r2SCAN predicts that barium gadolinium niobate double perovskite (I4/m, #87) has a volume of the conventional unit cell (Z = 2) of 307.4 Å³. TPSS gives TaMo₅ (Cmmm, #65) a volume of the conventional unit cell of 191.8 Å³ and a number of atoms in the cell of 12. r2SCAN predicts that Ag₂ZnSnS₃Te (Cm, #8) has a volume of the conventional unit cell (16 atoms) of 397.6 Å³. PBEsol gives AlB2-type manganese diboride a volume of the conventional unit cell (Z = 1) of 22.23 Å³. r2SCAN+rVV10 predicts that Cd₆TeSe₅ (P3m1, #156) has a volume of the conventional unit cell of 352.4 Å³, a number of atoms in the cell of 12 and a volume per atom of 29.37 Å³. r2SCAN predicts that Zn₃Al₂Se₆ (R3, #146) has a volume of the conventional unit cell (hexagonal axes) of 790.0 Å³ and a number of formula units Z of 3. r2SCAN gives Sr₂MgPt₃As₄ (P4̄m2, #115) a volume of the conventional unit cell of 205.4 Å³ and a number of atoms in the cell of 10. HSE06 gives LiSrP (P6₃/mmc, #194) a volume of the conventional unit cell of 132.4 Å³ and a number of formula units Z of 2. HSE06 predicts that Rb₃OCl (I4/mcm, #140) has a volume of the conventional unit cell of 631.8 Å³ and a number of atoms in the cell of 20. r2SCAN+U predicts that CrSbO4 (Cmmm) has a volume of the conventional unit cell (Z = 2) of 129.6 Å³ and a volume per atom of 10.80 Å³. r2SCAN+rVV10 predicts that GeSb3Se6 (R3) has a volume of the conventional unit cell (hexagonal axes, Z = 3) of 900.3 Å³. r2SCAN+rVV10 predicts that Rb15Ga(BF4)Br15 (R3m) has a volume of the conventional unit cell (hexagonal axes, 108 atoms) of 3830 Å³. r2SCAN predicts that Na₃LuBr₆ (R3, #146) has a volume of the conventional unit cell (hexagonal axes) of 907.6 Å³ and a number of atoms in the cell of 30. PET-OMAD-S (machine-learned potential) gives SrCa (Pmma) a volume of the conventional unit cell of 184.1 Å³ and a number of formula units Z of 2. r2SCAN+rVV10 predicts that K4Sr2As2O (I4/mmm) has a volume of the conventional unit cell of 479.2 Å³ and a number of formula units Z of 2. r2SCAN predicts that Y₃Au₄Ge₄ (Immm, #71) has a volume of the conventional unit cell (22 atoms) of 441.5 Å³.